Simulation summary

Crystal & Symmetry & Theory & Remark & Result \\
\hline
Sr$_{11}$Pb$_{4}$Ti$_{10}$O$_{35}$ & P1 & DFT-r2SCAN & - & ρ 6.00 g/cm^3; energy above the lowest-energy combination of other phases 46 meV/atom; crystal binding energy relative to isolated atoms 6.06 eV per atom \\
Nb$_{6}$PtGe & Pm$\bar{3}$ & r2SCAN+rVV10 & - & ρ 10.05 g/cm^3; energy above the lowest-energy combination of other phases 62 meV/atom; crystal binding energy relative to isolated atoms 6.73 eV per atom; N(E$_{F}$) 1.21 per eV per atom \\
Zr$_{6}$MoCl$_{12}$ & R$\bar{3}$ & DFT-r2SCAN & - & ρ 3.61 g/cm^3; energy above the lowest-energy combination of other phases 151 meV/atom; crystal binding energy relative to isolated atoms 4.62 eV per atom \\
MgAt$_{2}$ & P$\bar{3}$m1 & HSE06+D3 & - & ρ 6.456 g/cm^3; mean nearest-neighbour distance 3.014 Å; a-axis length 4.267 Å; lattice constant c 7.245 Å; mean Mg-site bond distance (CN = 6) 3.014 Å \\
Sc$_{6}$TeO$_{12}$ & R$\bar{3}$ & DFT-r2SCAN & - & ρ 4.53 g/cm^3; energy above the lowest-energy combination of other phases -23 meV/atom; crystal binding energy relative to isolated atoms 6.52 eV per atom \\
amorphous Zr51Si49 oxide & - & r2SCAN+rVV10 & a learned potential made the glass & mass density 3.82 g/cm^3 \\
Y$_{2}$RuZnB & P4/mmm & DFT-r2SCAN & - & ρ 5.860 g/cm^3; mean nearest-neighbour distance 2.437 Å; a-axis length 5.077 Å; lattice constant c 3.904 Å; mean separation ⟨d⟩ between boron and its 2 closest neighbors 1.952 Å \\
Co$_{16}$MoO$_{4}$(TeO$_{6}$)$_{4}$(TeO$_{3}$)$_{3}$ & P1 & r2SCAN+U+rVV10 & - & ρ 5.62 g/cm^3; energy above the lowest-energy combination of other phases 29 meV/atom \\
YZn11 & Pm-3m & DFT-r2SCAN & - & ρ 7.19 g/cm^3; energy above the lowest-energy combination of other phases -3 meV/atom; crystal binding energy relative to isolated atoms 1.92 eV per atom; N(E$_{F}$) 0.22 per eV per atom \\
Nb$_{2}$N$_{3}$ & Pnma & DFT-r2SCAN & - & ρ 7.57 g/cm^3; energy above the lowest-energy combination of other phases 12 meV/atom; crystal binding energy relative to isolated atoms 6.56 eV per atom; N(E$_{F}$) 0.24 per eV per atom \\
Ni$_{2}$Cr$_{3}$Te$_{6}$ & P$\bar{3}$1m & r2SCANh & - & ρ 6.86 g/cm^3; energy above the lowest-energy combination of other phases 52 meV/atom \\
Li$_{2}$SrSiO$_{4}$ (lithium strontium orthosilicate) & P3$_{1}$21 & DFT-r2SCAN & - & ρ 3.56 g/cm^3; energy above the lowest-energy combination of other phases -20 meV/atom; crystal binding energy relative to isolated atoms 5.52 eV per atom \\
La3Cu2O6 & I4/mmm & DFT-r2SCAN & - & ρ 6.86 g/cm^3; energy above the lowest-energy combination of other phases 24 meV/atom; crystal binding energy relative to isolated atoms 6.05 eV per atom; N(E$_{F}$) 0.10 per eV per atom \\
antiperovskite Co3SnC & Pm-3m & DFT-r2SCAN & - & ρ 9.13 g/cm^3; energy above the lowest-energy combination of other phases 148 meV/atom; crystal binding energy relative to isolated atoms 4.86 eV per atom; N(E$_{F}$) 0.33 per eV per atom \\
Mg$_{3}$H$_{2}$O$_{2}$ & R$\bar{3}$m & r2SCAN+rVV10 & - & ρ 2.61 g/cm^3; energy above the lowest-energy combination of other phases 41 meV/atom; crystal binding energy relative to isolated atoms 4.07 eV per atom \\
Sc$_{2}$Ti$_{6}$WN$_{9}$ & R3m & DFT-r2SCAN & - & ρ 6.40 g/cm^3; crystal binding energy relative to isolated atoms 6.64 eV per atom; N(E$_{F}$) 0.30 per eV per atom \\
Ba$_{3}$Pd$_{3}$Zn$_{3}$AlSi$_{2}$ & Cm & DFT-PBEsol & - & ρ 6.033 g/cm^3; mean nearest-neighbour distance 2.689 Å; a-axis length 7.515 Å; b-axis length 13.02 Å; lattice constant c 6.215 Å; conventional unit-cell parameter β 113.8 deg \\
Zr$_{4}$NiP & P4/nbm & DFT-r2SCAN & - & ρ 6.78 g/cm^3; energy above the lowest-energy combination of other phases 56 meV/atom; crystal binding energy relative to isolated atoms 5.86 eV per atom; N(E$_{F}$) 1.05 per eV per atom \\
Ta5Zr & Cmmm & DFT-r2SCAN & - & ρ 14.68 g/cm^3; mean nearest-neighbour distance 2.840 Å; a-axis length 4.748 Å; b-axis length 14.20 Å; lattice constant c 3.341 Å; mean Zr-site bond distance (CN = 8) 2.950 Å \\
CuAuAgIn & I-4m2 & DFT-r2SCAN & - & ρ 11.88 g/cm^3; mean nearest-neighbour distance 2.877 Å; a-axis length 4.078 Å; lattice constant c 8.122 Å; mean Cu-site bond distance (CN = 12) 2.879 Å \\
Sc$_{2}$InSe$_{4}$ & Cmcm & r2SCAN+rVV10 & - & ρ 5.27 g/cm^3; energy above the lowest-energy combination of other phases 95 meV/atom; crystal binding energy relative to isolated atoms 4.63 eV per atom; N(E$_{F}$) 0.29 per eV per atom \\
CoNi$_{2}$Ge$_{2}$ & P2$_{1}$/m & DFT-r2SCAN & - & ρ 8.51 g/cm^3; energy above the lowest-energy combination of other phases 18 meV/atom; crystal binding energy relative to isolated atoms 4.55 eV per atom; N(E$_{F}$) 0.52 per eV per atom \\
Ti6NiPd5 & C2/m & DFT-r2SCAN & - & ρ 8.06 g/cm^3 \\
melt-quenched amorphous Ta$_{16}$Ge$_{8}$Ti$_{6.7}$O$_{69.3}$ & - & r2SCAN+rVV10 & a learned potential made the glass & mass density 6.02 g/cm^3 \\